First-principles data

formula; symmetry; case; method; remark; result
Sr2Bi2O2Se3; C2/m; N_Se defect, Wyckoff site 2a, x = 0, y = 0, z = 0; r2SCAN with HSE06 band edges; -; transition level ε(+/-) measured down from the CBM 1.56 eV
CdIn4P4Se; R3m; Sn_In defect, Wyckoff site 3a, x = 0, y = 0, z = 0.8; r2SCAN+rVV10 with HSE06 band edges; -; donor ionization energy (+/0) 0.01 eV
Li2MgBr4; Cmmm; Mg_i defect; r2SCAN with HSE06 band edges; further charges may be stable; "transition level ε(2+/+) measured down from the CBM 1.05 eV; transition level ε(+/0) measured from the VBM 5.25 eV; donor ionization energy (+/0) 0.56 eV"
cubic GaAs; -; Ag_i defect; r2SCAN with HSE06 band edges; -; donor ionization energy (+/0) 0.01 eV
LiBa2ReN4; P2_1/m; Tb_Li defect; r2SCAN with HSE06 band edges; "further charges may be stable; 4f levels left out"; "transition level ε(2+/+) measured down from the CBM 0.21 eV; donor ionization energy (+/0) 0.05 eV"
Cu2CdSiTe2Se2; Fmm2; Mg_Cu defect; r2SCAN+rVV10 with HSE06 band edges; -; donor ionization energy (+/0) 0.01 eV
Ba2Ca(BO3)2; C2/m; V_B defect; DFT-HSE06; -; "transition level ε(2+/+) measured down from the CBM 5.43 eV; transition level ε(+/-) measured from the VBM 2.26 eV; transition level ε(+/-) measured down from the CBM 3.63 eV; transition level ε(-/3-) measured from the VBM 2.94 eV; transition level ε(-/3-) measured down from the CBM 2.96 eV"
BiNbO4; P-1; Nb vacancy, site 2i at 0.26 0.67 0.18; DFT-HSE06; further charges may be stable; "transition level ε(0/-) measured down from the CBM 3.26 eV; transition level ε(-/5-) measured from the VBM 1.48 eV; transition level ε(-/5-) measured down from the CBM 2.36 eV"
SrZrO3; Pnma; interstitial O; r2SCAN with HSE06 band edges; -; "transition level ε(2+/+) measured down from the CBM 4.99 eV; transition level ε(+/0) measured from the VBM 0.80 eV; donor ionization energy (+/0) 4.51 eV; transition level ε(0/2-) measured from the VBM 2.70 eV; transition level ε(0/2-) measured down from the CBM 2.61 eV"
Hf3N4; C2/m; N_i defect; r2SCAN with HSE06 band edges; further charges may be stable; "transition level ε(3+/2+) measured down from the CBM 1.51 eV; transition level ε(2+/+) measured from the VBM 0.87 eV; transition level ε(2+/+) measured down from the CBM 1.01 eV; transition level ε(+/0) measured from the VBM 0.92 eV; donor ionization energy (+/0) 0.96 eV"